Sr₃InGe₃ in C2/m by r2SCAN meta-GGA => energy above hull (E_hull) 40 meV per atom, atomisation energy per atom 3.40 eV atom⁻¹, D(E_F) 0.18 per eV per atom, unenhanced Sommerfeld coefficient γ 2.94 mJ/(mol K²), crystal density 5.01 g/cc
Au₂InGa in P2₁/m by r2SCAN meta-GGA => energy above hull (E_hull) 18 meV per atom, atomisation energy per atom 3.25 eV atom⁻¹, D(E_F) 0.28 per eV per atom, unenhanced Sommerfeld coefficient γ 2.60 mJ/(mol K²), crystal density 12.24 g/cc, formation energy per atom including spin-orbit coupling -0.243 eV atom⁻¹
Ca₆IrAu₂ in P2₁/c by r2SCAN meta-GGA => energy above hull (E_hull) 56 meV per atom, atomisation energy per atom 3.45 eV atom⁻¹, D(E_F) 0.47 per eV per atom, unenhanced Sommerfeld coefficient γ 9.90 mJ/(mol K²), crystal density 5.05 g/cc, formation energy per atom including spin-orbit coupling -0.497 eV atom⁻¹
Zr₂CSb in R-3m by r2SCAN meta-GGA => energy above hull (E_hull) 84 meV per atom, atomisation energy per atom 6.22 eV atom⁻¹, D(E_F) 0.51 per eV per atom, unenhanced Sommerfeld coefficient γ 4.76 mJ/(mol K²), crystal density 7.19 g/cc, formation energy per atom including spin-orbit coupling -0.835 eV atom⁻¹
NiPd7Cu4 in P-1 by r2SCAN meta-GGA => energy above hull (E_hull) 34 meV per atom, atomisation energy per atom 4.13 eV atom⁻¹, D(E_F) 0.57 per eV per atom, unenhanced Sommerfeld coefficient γ 16.1 mJ/(mol K²), crystal density 10.76 g/cc
LaMgPd₂Ga in I-4m2 by r2SCAN meta-GGA => energy above hull (E_hull) 74 meV per atom, atomisation energy per atom 4.08 eV atom⁻¹, D(E_F) 0.54 per eV per atom, unenhanced Sommerfeld coefficient γ 6.35 mJ/(mol K²), crystal density 7.24 g/cc
Nb₂Ni₂Rh in P4/mbm by r2SCAN meta-GGA => energy above hull (E_hull) 27 meV per atom, atomisation energy per atom 5.84 eV atom⁻¹, D(E_F) 0.41 per eV per atom, unenhanced Sommerfeld coefficient γ 4.80 mJ/(mol K²), crystal density 9.56 g/cc
Ba₂CaZn₃Ge₄ in P-4m2 by r2SCAN meta-GGA => energy above hull (E_hull) 115 meV per atom, atomisation energy per atom 3.07 eV atom⁻¹, D(E_F) 0.34 per eV per atom, unenhanced Sommerfeld coefficient γ 8.0 mJ/(mol K²), crystal density 5.59 g/cc
Ru₂B₃ in P6₃/mmc by r2SCAN meta-GGA => energy above hull (E_hull) 0.0 meV per atom, atomisation energy per atom 6.59 eV atom⁻¹, D(E_F) 0.19 per eV per atom, unenhanced Sommerfeld coefficient γ 2.25 mJ/(mol K²), crystal density 8.33 g/cc [observed: density 8.32 g/cm³ (hexagonal, theoretical density)]
Ba₈As₅Se in I-4 by r2SCAN+rVV10 => energy above hull (E_hull) 0.0 meV per atom, atomisation energy per atom 4.07 eV atom⁻¹, D(E_F) 0.81 per eV per atom, unenhanced Sommerfeld coefficient γ 26.7 mJ/(mol K²), crystal density 5.30 g/cc
CrMnNi₆ in P4/mmm by r2SCAN meta-GGA => energy above hull (E_hull) 18 meV per atom, atomisation energy per atom 4.41 eV atom⁻¹, D(E_F) 0.79 per eV per atom, unenhanced Sommerfeld coefficient γ 14.88 mJ/(mol K²), crystal density 8.62 g/cc
WNi₆Pt₂ in P-1 by r2SCAN meta-GGA => energy above hull (E_hull) 58 meV per atom, atomisation energy per atom 5.32 eV atom⁻¹, D(E_F) 1.05 per eV per atom, unenhanced Sommerfeld coefficient γ 22.41 mJ/(mol K²), crystal density 14.05 g/cc, formation energy per atom including spin-orbit coupling -0.067 eV atom⁻¹